First-principles data

HSE06 defect energies in mass action run on GaSe, doped with 10^17 cm⁻³ Cd, grown at 750 °C with anion share 1 (remark: in holes, at the solubility limit) finished: log10 doping limit (cm⁻³) = 15.64
DFT-PBEsol run on HfTi2NbN4 (P-6m2, #187) finished: electron-phonon resistivity at 300 K = 34.1 μΩ·cm